Computed values

Tl2InNpI6 (R3, no. 146)
functional: r²SCAN+rVV10
total spin moment: 4.0 μB per formula unit

InGa3O6 (Cm, no. 8)
functional: r²SCAN+rVV10
total spin moment: 0.00 μB per formula unit

Co2OsAl3 (P-3m1, no. 164)
functional: DFT-r2SCAN
remark: the magnetic order is undecided
total spin moment: 0.00 μB per formula unit

Ni7Pd2 (P-62m)
functional: MGGAC
remark: another spin order may be lower
total spin moment: 5.98 μB per formula unit

Sc2NCl (P63/mmc, no. 194)
functional: DFT-r2SCAN
total spin moment: 0.00 μB per formula unit

KTa6Se8 (P-3, no. 147)
functional: DFT-r2SCAN
total spin moment: 0.00 μB per formula unit

Mn4FeIr (Amm2, no. 38)
functional: DFT-r2SCAN
remark: the magnetic order is undecided
total spin moment: 1.68 μB per formula unit

TiTaO4 (P2/c, no. 13)
functional: LAK
total spin moment: 1.00 μB per formula unit

ZrTa2C3 (P-3m1, no. 164)
functional: DFT-r2SCAN
total spin moment: 0.00 μB per formula unit

ThNi2Si2 (P4/nmm)
functional: DFT-r2SCAN
total spin moment: 0.00 μB per formula unit

BaCdS2 (I-42d, no. 122)
functional: HSEsol
total spin moment: 0.00 μB per formula unit

SrVNiAs2 (I-4m2, no. 119)
functional: DFT-PBEsol
remark: other calculations of this phase find no net moment
total spin moment: 1.01 μB per formula unit